orthorhombic Ni3Yb2B6 (space group Cmmm, #65) by r²SCAN => real relative permittivity (n² − k²) at 633 nm -6.1, imaginary part of the dielectric constant at a wavelength of 633 nm 20
Ti4AlGeC2 (space group P-6m2) by r²SCAN => real relative permittivity (n² − k²) at 633 nm 2.7, imaginary part of the dielectric constant at a wavelength of 633 nm 17
monoclinic In3Rh2Y2 (space group C2/m, #12) by r²SCAN => real relative permittivity (n² − k²) at 633 nm 0.96, imaginary part of the dielectric constant at a wavelength of 633 nm 13
orthorhombic La2SiAs (space group Cmcm, #63) by r2SCAN+rVV10 => real relative permittivity (n² − k²) at 633 nm 7.5, imaginary part of the dielectric constant at a wavelength of 633 nm 10
LuNiZn4 (space group P-6m2) by r²SCAN => real relative permittivity (n² − k²) at 633 nm -2.1, imaginary part of the dielectric constant at a wavelength of 633 nm 17
hexagonal Ni9Ca5P7 (space group P-6, #174) by r²SCAN => real relative permittivity (n² − k²) at 633 nm 3.0, imaginary part of the dielectric constant at a wavelength of 633 nm 13
trigonal Ta2ScBa3O9 (space group P-3m1, #164) by r²SCAN => real relative permittivity (n² − k²) at 633 nm 2.2, imaginary part of the dielectric constant at a wavelength of 633 nm 0.81
monoclinic Cu8Cs3Se6 (space group C2/m, #12) by r²SCAN => real relative permittivity (n² − k²) at 633 nm 8.1, imaginary part of the dielectric constant at a wavelength of 633 nm 2.5
CeRh2As2 (space group P4/nmm) by r²SCAN => real relative permittivity (n² − k²) at 633 nm -0.24, imaginary part of the dielectric constant at a wavelength of 633 nm 16
Zr2Mo (space group Fd-3m) by r²SCAN => real relative permittivity (n² − k²) at 633 nm -9.0, imaginary part of the dielectric constant at a wavelength of 633 nm 33
NbBe2 (space group Fd-3m) by r²SCAN => real relative permittivity (n² − k²) at 633 nm -1.8, imaginary part of the dielectric constant at a wavelength of 633 nm 16
tetragonal Ir3Ti2Sc (space group P4/mmm, #123) by r²SCAN => real relative permittivity (n² − k²) at 633 nm 16, imaginary part of the dielectric constant at a wavelength of 633 nm 35
NH4Te2·NH3 (space group P1) by r2SCAN+rVV10 => real relative permittivity (n² − k²) at 633 nm 5.0, imaginary part of the dielectric constant at a wavelength of 633 nm 1.4
Tl2CdMoF6 (space group Fm-3m) by r2SCAN+U => real relative permittivity (n² − k²) at 633 nm -0.20, imaginary part of the dielectric constant at a wavelength of 633 nm 2.1
tetragonal Ag4SO4 (space group I-42m, #121) by r²SCAN => real relative permittivity (n² − k²) at 633 nm 3.2, imaginary part of the dielectric constant at a wavelength of 633 nm 0.09
hexagonal Cr2ScB6 (space group P6/mmm, #191) by r²SCAN => real relative permittivity (n² − k²) at 633 nm 4.3, imaginary part of the dielectric constant at a wavelength of 633 nm 19